Calculated properties

Pt3Ir2Al [Cmmm] by HISS → volume of the unit cell 344.2 Å³, number of atoms in the cell 24
hexagonal AmI3 [P63/m] by LDA+U → unit cell volume (8 atoms) 278.9 Å³
Cu2CdZrS2Se2 [Fmm2] by HISS → volume of the conventional unit cell (Z = 4) 738.1 Å³, volume per atom 23.07 Å³
tetragonal BaSrHfS4 [I4mm] by DFT (PBEsol) → conventional cell volume (14 atoms) 362.2 Å³
tetragonal Ti4Hg2Zn3 [I4/mmm] by r2SCAN meta-GGA → unit-cell volume 302.8 Å³, number of atoms in the cell 18
monoclinic Hg2P3Cl [C2/c] by r²SCAN+rVV10 → unit cell volume (Z = 4) 524.6 Å³
cubic Ge7C [P-43m] by DFT (PBE) → unit cell volume 164.6 Å³, number of atoms in the cell 8
cubic ZrPt2In [Fm-3m] by r2SCAN meta-GGA → volume of the conventional unit cell (Z = 4) 289.3 Å³
orthorhombic Cd3Pd3Zn2 [Immm] by HSE06 hybrid DFT → unit-cell volume 265.1 Å³, number of formula units Z 2, volume per atom 16.57 Å³
tetragonal RbK4CuO2S [P4/mmm] by MS-B86bl → volume of the conventional unit cell (9 atoms) 263.2 Å³
SnSe [I4/m] by HSE06 hybrid DFT → unit cell volume (Z = 8) 552.9 Å³
chalcopyrite ZnGeP2 [I-42d] by PET-MAD-S 1.6 (machine-learned potential) → unit cell volume (16 atoms) 319.8 Å³, volume per atom 19.99 Å³
zinc-blende InAs [F-43m] by revTPSS → unit-cell volume 227.7 Å³, number of formula units Z 4
tetragonal BaY2N2 [I4/mmm] by PET-MAD-S 1.6 (machine-learned potential) → unit cell volume 220.9 Å³, number of formula units Z 2, volume per atom 22.09 Å³
Mn [Pm-3n] by DFT (PBEsol) → volume of the unit cell 83.23 Å³, number of atoms in the cell 8, volume per atom 10.40 Å³
CaNi2F6 [P-31m] by r2SCAN meta-GGA → unit-cell volume (Z = 1) 113.8 Å³, volume per atom 12.64 Å³
trigonal SrCu2As2 [P-3m1] by PET-OMAD-S (machine-learned potential) → volume of the unit cell (Z = 1) 100.1 Å³
tetragonal BaPt2As2 [I4/mmm] by AM05 → volume of the unit cell (Z = 2) 211.6 Å³
RbBeP [Pnma] by r²SCAN+rVV10 → volume of the conventional unit cell 290.8 Å³, number of atoms in the cell 12, volume per atom 24.23 Å³
tetragonal Be2ZnHgS4 [P-42m] by r²SCANh → conventional cell volume (8 atoms) 145.5 Å³
orthorhombic InS by DFT (PBE) → unit cell volume 200.0 Å³, number of formula units Z 4
trigonal In2Al2P3As [P3m1] by DFT-LDA → unit cell volume 183.8 Å³, number of formula units Z 1
Ti2Rh9Cu [P4/mmm] by r2SCAN meta-GGA → cell volume (Z = 1) 164.8 Å³, volume per atom 13.73 Å³
rhombohedral Sb2Se2S [R3m] by rev-vdW-DF2 → unit-cell volume (hexagonal axes, 15 atoms) 393.0 Å³
Ba2FeAs2O6 [C2/m] by r²SCAN+U → unit cell volume 399.1 Å³, number of formula units Z 2
Ta4IrZn3 [Pmmm] by HSE06 hybrid DFT → unit cell volume (Z = 1) 127.2 Å³
VFe4Pd5 [P4/mmm] by r2SCAN meta-GGA → volume of the unit cell (10 atoms) 137.4 Å³
B2 CoGa [Pm-3m] by DFT (PBEsol) → unit cell volume (2 atoms) 23.26 Å³
MgZnSeTe [Cc] by PET-OMAD-S (machine-learned potential) → cell volume 435.7 Å³, number of atoms in the cell 16
perovskite KMgF3 [Pm-3m] by DFT (PBEsol) → unit cell volume 63.82 Å³, number of atoms in the cell 5, volume per atom 12.76 Å³
FeIr2Co4 [Amm2] by SevenNet-0 (machine-learned potential) → volume of the unit cell (28 atoms) 338.1 Å³
trigonal PbMgSSe [P3m1] by PBE+D3(BJ) → unit-cell volume (8 atoms) 216.6 Å³